TeMoO6 (space group P4/mmm) by MACE-MPA-0 (machine-learned potential) -> conventional cell volume 112.7 Å³, number of formula units Z 1
AuCuBr6 (gold copper bromide) (space group R-3) by PET-OMat-S (machine-learned potential) -> conventional cell volume (hexagonal axes, Z = 3) 685.1 Å³
Pt2CuIn intermetallic (space group P4/mmm) by DFT-PBE -> conventional cell volume 63.47 Å³, number of formula units Z 1
Zr2RhCu intermetallic (space group P2_1/m) by r²SCAN+rVV10 -> conventional cell volume 141.8 Å³, number of atoms in the cell 8
PdGe7V8O32 (space group Fmm2) by r²SCAN+U -> conventional cell volume 1851 Å³, number of formula units Z 4, volume per atom 9.640 Å³
Sc2C (scandium carbide) (space group P-3m1) by HSE06+D3(BJ) -> conventional cell volume 51.30 Å³, number of atoms in the cell 3, volume per atom 17.10 Å³
Zr3Zn3O (space group Fd-3m) by DFT-r2SCAN -> conventional cell volume (112 atoms) 1764 Å³, volume per atom 15.75 Å³
Zr3Al2C2 (zirconium aluminum carbide) (space group R-3m) by DFT-r2SCAN -> conventional cell volume (hexagonal axes, Z = 3) 346.9 Å³
La12Lu3Ni2 intermetallic (space group I4/mmm) by DFT-r2SCAN -> conventional cell volume 1119 Å³, number of formula units Z 2
TaNb3P4 (space group Pm) by DFT-PBE -> conventional cell volume 137.8 Å³, number of formula units Z 1
ordered Rb1.5K0.5NpTe3 (space group C2/m) by r²SCAN+rVV10 -> conventional cell volume (24 atoms) 950.4 Å³
CdZn2Te3 (cadmium zinc telluride) (space group Cc) by DFT-PBEsol -> conventional cell volume 715.9 Å³, number of atoms in the cell 24